Simulation summary

Nd2Zn5Sn in #63; r2SCAN; electric field gradient Vzz at Sn -5.69 ×10²¹ V/m²; EFG asymmetry parameter η at the Sn site 0.34
C28H16N4O2S2 in P-1; r2SCAN+rVV10; electric field gradient Vzz at O 17.0 ×10²¹ V/m²; EFG asymmetry parameter η at the O site 0.67; O quadrupolar coupling magnitude 10.5 MHz; highest O NQR frequency 2.94 MHz; electric field gradient Vzz at S 17.2 ×10²¹ V/m²; EFG asymmetry parameter η at the S site 0.75